r2SCAN meta-GGA predicts that ScHf2InN [P4/mmm] has an interband ε2 at 0.5 eV of 20, an interband ε2 at 0.75 eV of 23, an interband ε2 at 1 eV of 21, an interband ε2 at 1.25 eV of 17, an interband ε2 at 1.5 eV of 14 and an interband ε2 at 2 eV of 14. r2SCAN meta-GGA predicts that Pd5Pt4Ag [P4/mmm] has an interband ε2 at 0.5 eV of 124, an interband ε2 at 0.75 eV of 65, an interband ε2 at 1 eV of 47, an interband ε2 at 1.25 eV of 37, an interband ε2 at 1.5 eV of 31 and an interband ε2 at 2 eV of 18. r2SCAN meta-GGA predicts that LaZrIr2Al [I-4m2] has an interband ε2 at 3 eV of 15 and an interband ε2 at 5 eV of 9.0. r2SCAN meta-GGA predicts that Sr2Ru2Si2C [C2/m] has an interband ε2 at 3 eV of 9.5 and an interband ε2 at 5 eV of 5.8. r2SCAN+rVV10 predicts that Sb4Te3 [R-3m] has an interband ε2 at 3 eV of 13 and an interband ε2 at 5 eV of 3.3. r2SCAN meta-GGA predicts that Au3Zn8 [C2/m] has an interband ε2 at 0.5 eV of 73, an interband ε2 at 0.75 eV of 65, an interband ε2 at 1 eV of 55, an interband ε2 at 1.25 eV of 52, an interband ε2 at 1.5 eV of 39 and an interband ε2 at 2 eV of 23. r2SCAN+rVV10 predicts that Ta4SiTe4 [Pbam] has an interband ε2 at 0.5 eV of 5.9, an interband ε2 at 0.75 eV of 4.6, an interband ε2 at 1 eV of 5.4, an interband ε2 at 1.25 eV of 10, an interband ε2 at 1.5 eV of 12 and an interband ε2 at 2 eV of 13. r2SCAN meta-GGA predicts that In4Sn [C2/m] has an interband ε2 at 0.5 eV of 134, an interband ε2 at 0.75 eV of 59, an interband ε2 at 1 eV of 50, an interband ε2 at 1.25 eV of 39, an interband ε2 at 1.5 eV of 36 and an interband ε2 at 2 eV of 20. r2SCAN meta-GGA gives Zr6Cu16Al7 [Fm-3m] an interband ε2 at 0.5 eV of 87, an interband ε2 at 0.75 eV of 84, an interband ε2 at 1 eV of 48, an interband ε2 at 1.25 eV of 33, an interband ε2 at 1.5 eV of 27 and an interband ε2 at 2 eV of 21. r2SCAN meta-GGA gives BaIn6Ge2 [P4/mmm] an interband ε2 at 0.5 eV of 96, an interband ε2 at 0.75 eV of 73, an interband ε2 at 1 eV of 77, an interband ε2 at 1.25 eV of 56, an interband ε2 at 1.5 eV of 41 and an interband ε2 at 2 eV of 24. r2SCAN meta-GGA predicts that ScAg3Zn4 [P4/mmm] has an interband ε2 at 3 eV of 18 and an interband ε2 at 5 eV of 5.4. r2SCAN meta-GGA gives TaV2Ga [P4/mmm] an interband ε2 at 0.5 eV of 22, an interband ε2 at 0.75 eV of 36, an interband ε2 at 1 eV of 31, an interband ε2 at 1.25 eV of 30, an interband ε2 at 1.5 eV of 27 and an interband ε2 at 2 eV of 27. r2SCAN meta-GGA gives Li2ZnSi [P6_3/mmc] an interband ε2 at 0.5 eV of 1.8, an interband ε2 at 0.75 eV of 0.54, an interband ε2 at 1 eV of 0.24, an interband ε2 at 1.25 eV of 1.5, an interband ε2 at 1.5 eV of 3.3 and an interband ε2 at 2 eV of 4.8. r2SCAN meta-GGA gives Ta3Ni4 [I4/mmm] an interband ε2 at 0.5 eV of 26, an interband ε2 at 0.75 eV of 29, an interband ε2 at 1 eV of 25, an interband ε2 at 1.25 eV of 19, an interband ε2 at 1.5 eV of 20 and an interband ε2 at 2 eV of 25. r2SCAN meta-GGA predicts that NdNi2Sb2 [I4/mmm] has an interband ε2 at 3 eV of 11 and an interband ε2 at 5 eV of 10. r2SCAN meta-GGA predicts that Ti6Mo5Ni [Cmmm] has an interband ε2 at 0.5 eV of 163, an interband ε2 at 0.75 eV of 80, an interband ε2 at 1 eV of 55, an interband ε2 at 1.25 eV of 38, an interband ε2 at 1.5 eV of 25 and an interband ε2 at 2 eV of 17.